HSE06 + SOC predicts that CdSiAsP in Cc has a σ/τ in the direction of maximum conductivity at zero doping and T = 900 K of 6.8e-05 ×10¹⁸ per Ω m s, an intrinsic conductivity per relaxation time σ/τ at 900 K along the second most conductive axis of 6.1e-05 ×10¹⁸ per Ω m s and an intrinsic conductivity per relaxation time σ/τ at 900 K along the least conductive axis of 4.8e-05 ×10¹⁸ per Ω m s.